Simulation summary

Formula	Symmetry	Method	net magnetic moment μ [μB per atom]
Ag2MgGeTe4	I-4	r2SCAN	0.00
Na3Cd2CoO6	C2/m	r²SCAN+U	0.00
Ba2Sr3Al6	P-6m2	r2SCAN	0.02
La4Ag3In2	C2/m	r2SCAN	0.10
Ti8C3N4	C2/m	r2SCAN	0.00
GdS2	P21/c	r2SCAN	0.00
Y6RhZn	I4/mmm	r2SCAN	0.00
Pd4Ni2Pt3	Fmm2	r2SCAN	0.49
Li5PuO5	C2/m	r2SCAN	0.00
La5PdSe4	I4/mmm	r²SCAN+rVV10	0.00
CaSnTe2	R-3m	r²SCAN+rVV10	0.00
MnAgZn3	Cmcm	r2SCAN	0.00
Ca2Mn3O8	C2/m	r²SCAN+U	0.69
SrHf(BO3)2	R3	PBE0	0.00
Mg2NbO2F3	Pnma	r2SCAN	0.00
Ag3MnF7	Cm	r²SCAN+U	0.00